Calculated properties

| Crystal | Space group | Functional | Remark | Result |
|---|---|---|---|---|
| monoclinic KLiFe2Si4O12 | C2 | r2SCAN+U | - | magnetic moment per formula unit 0.00 μB |
| V4Fe5Al | P4/mmm | PBEsol | other calculations of this phase find no net moment | total spin moment per formula unit 2.23 μB |
| monoclinic Ag2MgGeO4 | P2/m | r²SCAN | - | total spin moment 0.00 μB per formula unit |
| LaWO4Br | P-1 | r²SCAN | - | total magnetization 0.00 μB per formula unit |
| orthorhombic VRhAs | Pnma | r²SCAN | - | net moment per formula unit 0.00 μB |
| tetragonal LaZrAs | P4/nmm | r2SCAN+rVV10 | - | total magnetic moment 0.00 μB per formula unit |
| monoclinic Zn5(NO3)2(OH)8·2H2O | C2/m | r2SCAN+rVV10 | - | net moment per formula unit 0.00 μB |
| tetragonal Ni8Zn | I4/mmm | r²SCAN | - | net magnetic moment 4.72 μB per formula unit |
| orthorhombic Lu3CoO6 | Cmc2_1 | r²SCAN | another spin order may be lower | total spin moment 4.0 μB/formula unit |
| tetragonal AgCuAl2Se4 | I-42m | HSE06 | - | net magnetic moment 0.00 μB per formula unit |
| orthorhombic Sr5Nb2O10 | Cmc2_1 | r2SCANh | - | magnetic moment 0.00 μB/formula unit |
| monoclinic C12H8CuN10 | P2_1/c | r2SCAN+rVV10 | - | total magnetization 1.00 μB per formula unit |
| WP2O7 | Pa-3 | r2SCAN+U | - | net magnetic moment 0.00 μB/formula unit |
| tetragonal Li2MoO4 | I-42d | PBE | - | total spin moment 0.00 μB per formula unit |
| K4Ba4Ti3SnRu4O24 | P-43m | r²SCAN | - | magnetic moment 0.00 μB per formula unit |
| Sc3TaN4 | Cmmm | r²SCAN | - | total magnetic moment per formula unit 0.00 μB |
| tetragonal Sr2IrO4 | I4/mmm | r²SCAN | - | magnetic moment 0.93 μB per formula unit |
| monoclinic Cs2KRhBr6 | P2_1/c | PBE | - | net magnetic moment 0.00 μB/formula unit |
| karelianite (V2O3) | - | PBEsol | other calculations of this phase find no net moment | magnetic moment per formula unit 2.18 μB |
| orthorhombic Na3Sm2(BO3)3 | Ima2 | r²SCAN | 4f moments left out | total magnetization per formula unit 0.00 Bohr magnetons |
| ScZrN2 | P42/mmc | r²SCAN | - | magnetic moment 0.00 μB per formula unit |
| orthorhombic Ni2Cu | Immm | LDA | - | total magnetization per formula unit 0.72 Bohr magnetons |
| rhombohedral BaB2O3F2 | R32 | PBE | - | total magnetization 0.00 μB per formula unit |
| LuPa2O6 | Immm | r²SCAN | - | net magnetic moment 1.00 μB/formula unit |